Calculated properties

According to HSE06, Ag4 Cd1 F16 K2 [P422, No. 89] has a net moment of 0.00 μB/formula unit. According to r2SCAN, Bi3 Rb1 Te1 Ti3 [R3̄m, No. 166] has a magnetic moment of 0.00 μB/formula unit.